Calculated properties

triclinic Cs3Mn3O16V4 (P-1) was studied in Boltzmann equation in r2SCAN+U (remark: without scattering by spins), where its r2SCAN+U anisotropy ratio (max/min) of the lattice thermal conductivity at 300 K equals 3.38, its smallest eigenvalue of the κ_lat tensor (r2SCAN+U, T = 300 K) equals 0.38 W/m·K and its r2SCAN+U BTE lattice thermal conductivity κ_lat at 300 K, averaged over x, y and z equals 0.87 W/m·K.